r²SCAN+rVV10 run on CsNiS3U (space group Cmcm, no. 63) finished: states at the Fermi level per eV per atom of its element (Ni 3d) = 0.38, states at the Fermi level per eV per atom of its element (U 6d) = 0.078, states at the Fermi level per eV per atom of its element (U 5f) = 0.91, states at the Fermi level per eV per atom of its element (S 3p) = 0.058
r²SCAN+D3(BJ) run on Zr3SSe3Te2 (space group P3m1), +1.2% biaxial strain in the (0001) plane finished: density of states within about 0.2 eV of the Fermi level = 0.148 states/eV per atom, energy relative to the unstrained cell = 2.688 meV/atom, mean in-plane stress, positive in tension = 1.286 GPa